DFT results

orthorhombic Sc4AuGaO (space group Cmcm)
functional: r2SCAN
ΔEf: -1.39 eV per atom

NiMn7(PO4)12 (space group P1)
functional: r2SCAN+U
volume: 11.4 Å³ per atom

tetragonal HgPbS2 (space group P-4m2)
functional: PBE0+SOC
remark: doubtful: the cell is unstable against strain in DFT
C11: 61.03 GPa
C12: 35.35 GPa
C13: 44.20 GPa
C33: 60.12 GPa
C44: -33.02 GPa

rhombohedral Cs2Sc11In6 (space group R-3m)
functional: r2SCAN+rVV10
volume: 30.5 Å³ per atom